When hexagonal C2PZr3 (#194) is calculated with r2SCAN meta-GGA, the ΔHf is -1.22 eV/atom.
When largely disordered Mg3Ti in contact with amorphous HfSiO4, with 4.5 O/nm² at the interface is calculated with r2SCAN meta-GGA (remark: a learned potential made the glass), the Φm,vac (separated metal slab) is 3.586 eV.
When tetragonal Fe5NbZr4 (#123) is calculated with r2SCAN meta-GGA, the mean net atomic charge of Zr from Bader analysis is 1.23 e, the mean net atomic charge of Nb from Bader analysis is 0.74 e and the mean net atomic charge of Fe from Bader analysis is -1.13 e.
We ran r2SCAN with spin–orbit coupling on electron carriers in tetragonal AlNaSe2 (#140) and found that its S (600 K, doping 1e+18 cm⁻³) is -388 μV K⁻¹, its S (600 K, doping 1e+19 cm⁻³) is -199 μV K⁻¹ and its S (600 K, doping 1e+20 cm⁻³) is -66 μV K⁻¹.
When WNi (Pmma) is calculated with r2SCAN meta-GGA, the frequency of the lowest Γ-point optical mode (negative values denote imaginary frequencies) is 43.35 cm-1.
When hexagonal InO9W3 (#183) is calculated with optB88-vdW, the near-Fermi-level density of states (DOS, window half-width ≈ 0.4 eV) is 0.186 states/eV per atom.
When orthorhombic CsNa2P (#59) is calculated with PBEsol+D3(BJ), the computed minimum vertical band gap is 0.633 eV.
When monoclinic La6ORh2 (#14) is calculated with r2SCAN meta-GGA, the density of electronic states at εF is 0.81 per eV per atom.